DFT results

PrMgNi4H4 in Pmn21 / DFT (r2SCAN) / modulus of rigidity: 50.3 GPa / Young's modulus: 132 GPa / Poisson's ratio σ: 0.31 / mass density: 6.61 g/cc / hydrostatic bulk modulus: 117 GPa / A^U: 0.22
yttrium gold selenide Y2AuSe in No. 63 / DFT (r2SCAN) / modulus of rigidity: 38.9 GPa / Young's modulus: 101 GPa / Poisson's ratio σ: 0.30 / mass density: 7.80 g/cc / hydrostatic bulk modulus: 84.2 GPa / A^U: 1.6